Crystal & Symmetry & Functional & Result \\
\hline
InGa$_3$PAs$_3$ & R3m & DFT-PBEsol & cell volume (hexagonal axes) 560.1 Å³; number of formula units Z 3 \\
CsRbLi4Cl6 & C2/m & DFT-PBEsol & volume of the unit cell 554.2 Å³; number of atoms in the cell 24 \\
fluorite titanium dioxide & Fm-3m & DFT-PBE & unit cell volume (Z = 4) 113.0 Å³ \\
CsCl-type RuGa & - & optB86b-vdW & unit-cell volume 27.28 Å³; number of atoms in the cell 2 \\
AgZn$_2$InTe$_4$ & I-42m & DFT-r2SCAN & volume of the conventional unit cell (16 atoms) 499.4 Å³ \\
ScGa$_2$ & P6/mmm & AM05 & unit cell volume 51.23 Å³; number of atoms in the cell 3 \\
Nd$_2$FeIrO$_6$ & P4/mmm & DFT-PBEsol & conventional cell volume (10 atoms) 116.8 Å³; volume per atom 11.68 Å³ \\
B2 CoFe & Pm-3m & DFT-PBEsol & volume of the unit cell 22.02 Å³; number of atoms in the cell 2 \\
Na$_3$LiO$_2$ & Pn-3m & DFT-PBEsol & volume of the unit cell 154.0 Å³; number of formula units Z 2 \\
graphite (C) & P63/mmc & GFN1-xTB (tight binding) & volume of the unit cell (4 atoms) 34.18 Å³; volume per atom 8.545 Å³ \\
CoNiCu & I4mm & DFT (LDA) & cell volume V (6 atoms) 61.83 Å³ \\
CoNiCu$_2$ & P4mm & PET-OMat-S (machine-learned potential) & unit cell volume (Z = 1) 45.19 Å³ \\